Calculated properties

[r2SCAN with HSE06 band edges] RuAl contact on GaP (100) (remark: this method failed a lab check: a barrier's change between two contacts on one III–V crystal; this method failed a lab check: a barrier's change between two nitrides or other such compounds on Si or Ge): electron barrier = 1.42 eV, hole barrier = 0.82 eV
[r2SCAN+rVV10 with HSE06 band edges] P63/mmc Er(10-11) on C2/c Y2GeO5(10-1) (remark: this method failed a lab check: a barrier's change between two metals on one substrate; 4f levels left out): electron barrier = 0.90 eV, hole barrier = 4.96 eV